DFT results

When kyanite-type Al2GeO5 is calculated with hybrid DFT (HSE06), the total magnetic moment per formula unit is 0.00 μB. When PdBi2 (I4/mcm) is calculated with DFT (r2SCAN), the net moment per formula unit is 0.00 μB.